{"formula": "TaMo intermetallic", "sg": "#139", "case": "(110) face, 14.4 Å thin film", "xc": "WC", "vacuum work function [eV]": 3.47}
{"formula": "Al3 As3 Ga5 P5", "sg": "#156", "xc": "PBEsol", "remark": "doubtful", "κL,c(300 K) [W/mK]": 20.28}
{"formula": "copper platinum oxide (Cu4PtO5)", "sg": "#10", "case": "600 K", "xc": "r2SCAN", "κ_lat [W/mK]": 14, "phonon thermal conductivity of the isotopically pure crystal [W/mK]": 14, "κ_lat (grain size 100 nm) [W/mK]": 9.4, "lattice thermal diffusivity [mm²/s]": 4.0, "CV [MJ/(m³ K)]": 3.46, "anharmonic linewidth/frequency (heat-capacity-weighted, %)": 1.9}
{"formula": "Au1 Cl1 F1 Rb3", "sg": "#11", "xc": "r²SCAN+rVV10", "average Bader charge of Rb [e]": 0.84, "average Bader charge of Au [e]": -0.78, "average Bader charge of Cl [e]": -0.85, "average Bader charge of F [e]": -0.88}